Simulation summary

[HSE06 hybrid DFT] Zn₂GaO₂(BO₃) (space group Pbam, no. 55): magnetic moment = 0.00 μB/formula unit
[r2SCAN meta-GGA] RbIrNbO₆ (space group P2, no. 3) (remark: the magnetic order is undecided): magnetic moment = 1.50 μB/formula unit
[r2SCAN meta-GGA] Dy₃Pt₇Ge₄ (space group C2/m, no. 12) (remark: 4f moments left out): magnetic moment = 0.00 μB/formula unit
[r²SCAN+U+rVV10] KNiPO4·H2O (space group Pmn21): magnetic moment = 0.00 μB/formula unit
[r2SCAN meta-GGA] ZrNi₃ (space group Pmmn, no. 59): magnetic moment = 0.00 μB/formula unit
[DFT (PBEsol)] VIn₁₇Al₁₈P₃₆ (space group Pm, no. 6) (remark: the magnetic order is undecided): magnetic moment = 2.00 μB/formula unit
[r2SCAN meta-GGA] Ba₂CoZnO₂S₂ (space group P3m1, no. 156) (remark: another spin order may be lower): magnetic moment = 3.00 μB/formula unit
[r²SCAN+rVV10] Zn₈Te₇Se (space group P-42m, no. 111): magnetic moment = 0.00 μB/formula unit
[r2SCAN meta-GGA] NiPb₃ (space group Cmce, no. 64): magnetic moment = 0.00 μB/formula unit
[DFT (PBE)] FeCo2Te4 (space group C2/m) (remark: another spin order may be lower): magnetic moment = 1.42 μB/formula unit
[DFT (PBEsol)] ErHfC4 (space group Pmmm) (remark: another spin order may be lower): magnetic moment = 2.37 μB/formula unit
[DFT-LDA] Gd-211 (BaGd₂CuO₅) (remark: in its own antiferromagnetic order): magnetic moment = 0.00 μB/formula unit